Simulation summary

At the r²SCAN level, C$_{3}$Ga$_{3}$Mn$_{4}$Mo$_{2}$ (space group C2/c) shows a volume of 12.3 Å3/atom.
According to WC, Na$_{2}$S$_{2}$Sr (space group P$\bar{3}$m1) has a formation energy from the elements of -1.62 eV/atom.
According to r²SCAN, SrAu4ZnAl2 (space group R-3m) has a theoretical E$_{g}$ of 0.00 eV.
At the MACE-MPA-0 (machine-learned potential) level, Sc$_{8}$Si (space group I4/mmm) shows a formation energy from the elements of -0.11 eV/atom.
According to r2SCAN+rVV10, Ge$_{3}$Se$_{3}$SnTe (space group Pm) (-1.6% biaxial strain in the (001) plane) has an energy difference ΔE with respect to the unstrained lattice of 3.550 meV per atom and a mean biaxial stress (tension positive) of -1.406 GPa.
According to r²SCAN, Ge$_{2}$IrMg (space group Cmcm) has an interband ε$_{2}$ at 0.5 eV of 27, an interband ε$_{2}$ at 0.75 eV of 37, an interband ε$_{2}$ at 1 eV of 23, an interband ε$_{2}$ at 1.25 eV of 18, an interband ε$_{2}$ at 1.5 eV of 18 and an interband ε$_{2}$ at 2 eV of 19.
At the r²SCAN level, Hf$_{2}$NiRh$_{5}$ (space group Pbam) shows a volume of 14.7 Å3/atom.
At the r²SCAN level, Cu5Au2Al2 (space group C2/m) shows a spectral extent of optical hyperbolicity of 0.00 eV and a mean interband ε″ (800–2500 nm) of 43.
At the r²SCAN level, BaSr2Cu2 (space group P4/mbm) shows a volume-normalised absorption cross-section of a small spherical particle in water over 400–700 nm of 34 μm²/μm³ and a volume-normalised absorption cross-section of a small spherical particle in water over 700–1350 nm of 7.3 μm²/μm³.
At the AFQMC on cohesion (with the RPA's size correction) level, Ca$_{2}$O$_{4}$Ti (space group I4/mmm) shows an AFQMC atomization energy per atom of 6.018 eV/atom and a correlation share of E$_{coh}$ of 36 %.
At the r²SCAN level, FeO$_{12}$P$_{3}$Ti$_{2}$ (space group R$\bar{3}$c) shows a volume of 12.2 Å3/atom.
According to HSE, ordered BaAs$_{0.5}$P$_{0.5}$ (space group Cm) has a theoretical E$_{g}$ of 0.42 eV.